First-principles data

r2SCAN+D3(BJ) predicts that Hf4ZrTiS2Se10 in P1 (+3% biaxial strain in the (001) plane, other dimensions held) has a strain energy E_s of 11.84 meV/atom and a mean in-plane normal stress in the tension-positive convention of 2.512 GPa.
r²SCAN predicts that monoclinic NaLiAu2Pb2Te4 in P2 (-1% [100] uniaxial strain) has a strain energy E_s of 0.282 meV/atom and a uniaxial stress σ (positive in tension) of -0.290 GPa.
r²SCAN gives hexagonal Sc3RuIr2Al3 intermetallic in P-62m (-1.2% [0001] uniaxial strain) a strain energy E_s of 0.868 meV/atom and a uniaxial stress σ (positive in tension) of -1.302 GPa.
CHGNet 0.3.0 (machine-learned potential) gives B19 WIr in Pmma (+1.12% shear strain between [001] and [100]) a strain energy E_s of 0.222 meV/atom and a σ_shear of 0.416 GPa.
PBEsol gives monoclinic BAl2N3 in Cc (ε_biax = +2% in the (100) plane) a strain energy E_s of 12.07 meV/atom and a mean in-plane normal stress in the tension-positive convention of 10.59 GPa.
LDA predicts that rhombohedral TiSnPtS6 (titanium tin platinum sulfide) in R3 (ε_biax = +2.4% in the (0001) plane) (remark: doubtful: the cells may differ in a second way, such as a distortion that only some of them made, so their differences needn't come from the stated change) has a strain energy E_s of 8.022 meV/atom.
vdW-DF-C09 gives beta-Mg2Si (+1% [111] uniaxial strain) a strain energy E_s of 0.793 meV/atom and a uniaxial stress σ (positive in tension) of 1.144 GPa.
MACE-MPA-0+D3(BJ) (machine-learned potential) gives orthorhombic InGaS3 (indium gallium sulfide) in Cmc2_1 (-1% [100] uniaxial strain) a strain energy E_s of 0.651 meV/atom and a uniaxial stress σ (positive in tension) of -0.958 GPa.
SevenNet-l3i5 (machine-learned potential) predicts that zinc-blende Si0.5Ge0.5 (ε_biax = +0.5% in the (111) plane) has a strain energy E_s of 0.522 meV/atom and a mean in-plane normal stress in the tension-positive convention of 0.761 GPa.
EAM (force field) gives cubic Cu4Al intermetallic in P2_13 (ε_biax = +2% in the (110) plane) a strain energy E_s of 2.672 meV/atom and a mean in-plane normal stress in the tension-positive convention of 1.633 GPa.
PET-MAD-S 1.6 (machine-learned potential) predicts that tetragonal MgZrZn intermetallic in P4/nmm (+3.6% biaxial strain in (001), no Poisson relaxation) (remark: doubtful: it relaxed to a cell whose proportions differ from the given one's by over 8%) has a strain energy E_s of 21.74 meV/atom and a mean in-plane normal stress in the tension-positive convention of 4.610 GPa.
r²SCAN gives orthorhombic Zn6SeSTe4 in I222 (ε_biax = -0.8% in the (010) plane) a strain energy E_s of 1.089 meV/atom and a mean in-plane normal stress in the tension-positive convention of -0.936 GPa.
MEAM (force field) predicts that Mn2FeCoNi2 in P3m1 (+3% shear strain between [11-20] and [1-100]) has a strain energy E_s of 2.024 meV/atom and a σ_shear of 1.854 GPa.
CHGNet 0.3.0 (machine-learned potential) gives trigonal Pd2In3 intermetallic in P-3m1 (ε_biax = +1.2% in the (0001) plane) a strain energy E_s of 0.927 meV/atom and a mean in-plane normal stress in the tension-positive convention of 0.702 GPa.
BLYP gives orthorhombic InTaO4 (indium tantalum oxide) in Cmmm ([010], [100] shear strain component = +1.5%) a strain energy E_s of 0.242 meV/atom and a σ_shear of 0.402 GPa.
PET-OMAD-S (machine-learned potential) gives NaLaTi2O6 in P4/mmm (+1% biaxial strain in the (100) plane) a strain energy E_s of 2.531 meV/atom and a mean in-plane normal stress in the tension-positive convention of 3.401 GPa.
mBEEF gives tetragonal Zr5Ru4In intermetallic in P4/mmm (+2.4% [100] uniaxial strain) a strain energy E_s of 8.017 meV/atom and a uniaxial stress σ (positive in tension) of 5.890 GPa.
LDA predicts that monoclinic Co2SbAsS2 in P2_1 (+3% [001] uniaxial strain) has a strain energy E_s of 12.41 meV/atom and a uniaxial stress σ (positive in tension) of 8.756 GPa.
PET-OMat-S (machine-learned potential) gives orthorhombic B4PAs2Sb in Pmm2 (ε_biax = +0.5% in the (100) plane) a strain energy E_s of 0.664 meV/atom and a mean in-plane normal stress in the tension-positive convention of 1.499 GPa.
PET-MAD-S 1.6 (machine-learned potential) gives trigonal MgHgZnSe3 (magnesium mercury zinc selenide) in P3m1 (ε_biax = -1% in the (11-20) plane) a strain energy E_s of 1.252 meV/atom and a mean in-plane normal stress in the tension-positive convention of -0.805 GPa.
PBEsol predicts that hexagonal AgF2H in P6_3/mmc ([1-100], [0001] shear strain component = +3%) has a strain energy E_s of 0.141 meV/atom and a σ_shear of 0.111 GPa.
r2SCAN+D3(BJ) predicts that Bi2STeCl2 in P3m1 (+1% uniaxial strain along [0001]) has a strain energy E_s of 0.168 meV/atom and a uniaxial stress σ (positive in tension) of 0.175 GPa.
r²SCAN gives trigonal Ca3N2 (calcium nitride) in P-3m1 (ε_biax = +1.2% in the (10-10) plane) a strain energy E_s of 0.841 meV/atom and a mean in-plane normal stress in the tension-positive convention of 0.653 GPa.
MACE-MPA-0 (machine-learned potential) predicts that CuMoO4-III in P-1 (ε_biax = +2% in the (001) plane) has a strain energy E_s of 3.887 meV/atom and a mean in-plane normal stress in the tension-positive convention of 2.531 GPa.
N12 predicts that weberite-type La3TaO7 in Cmcm (+1% [100] uniaxial strain, lateral dimensions fixed) has a strain energy E_s of 0.910 meV/atom and a uniaxial stress σ (positive in tension) of 2.474 GPa.
PET-OMAD-S+D3(BJ) (machine-learned potential) gives trigonal AlSiCN in P3m1 (+3% biaxial strain in (11-20), no Poisson relaxation) a strain energy E_s of 27.79 meV/atom and a mean in-plane normal stress in the tension-positive convention of 13.74 GPa.
PET-OMAD-S (machine-learned potential) gives cubic MgY3N (magnesium yttrium nitride) in Pm-3m (ε_biax = -3% in the (001) plane) a strain energy E_s of 20.70 meV/atom and a mean in-plane normal stress in the tension-positive convention of -5.358 GPa.
B3LYP predicts that monoclinic Ga3AlNAs3 in Pm (+1% biaxial strain in (001), no Poisson relaxation) has a strain energy E_s of 2.512 meV/atom and a mean in-plane normal stress in the tension-positive convention of 1.861 GPa.
GFN1-xTB (tight binding) predicts that Al3GaP2As2 in Amm2 (+1.6% uniaxial strain along [100], other dimensions held) has a strain energy E_s of 2.039 meV/atom and a uniaxial stress σ (positive in tension) of 1.828 GPa.
PET-OMAD-S (machine-learned potential) predicts that lacunar spinel V4GaS8 in F-43m (ε_biax = -1.5% in the (001) plane) has a strain energy E_s of 3.247 meV/atom and a mean in-plane normal stress in the tension-positive convention of -2.217 GPa.
PET-OMat-S (machine-learned potential) gives tetragonal SrAl2S4 (strontium aluminum sulfide) in I422 (ε_biax = -1.6% in the (110) plane) a strain energy E_s of 3.492 meV/atom and a mean in-plane normal stress in the tension-positive convention of -1.482 GPa.
r²SCAN predicts that hexagonal ordered Mg0.5Zn0.5O in P-6m2 (ε_biax = +3% in the (10-10) plane) has a strain energy E_s of 10.04 meV/atom and a mean in-plane normal stress in the tension-positive convention of 4.848 GPa.